Calculated properties

Calculations on HfZrO4 (HZO) in Cmmm, no. 65 with r2SCAN yield a band edge's slope at 300 K (valence edge at a fixed lattice) of 0.26 meV/K, a band edge's zero point shift (valence edge at a fixed lattice) of 256 meV and a band edge's shift at 300 K (valence edge at a fixed lattice) of 297 meV.

Calculations on Cu2ZnSiS4 in Pmn21 with r2SCAN yield a band edge's slope at 300 K (valence edge at a fixed lattice) of 0.03 meV/K, a band edge's zero point shift (valence edge at a fixed lattice) of 31 meV and a band edge's shift at 300 K (valence edge at a fixed lattice) of 33 meV.